First-principles data

Within HSE06, As8CoFe3Rh4 (Cm) (remark: doubtful: it includes the strain energy of another functional's geometry) is found to have a mixing enthalpy with respect to Pmn21 CoRhAs2 and Pmn21 FeRhAs2 of -10.59 meV per atom.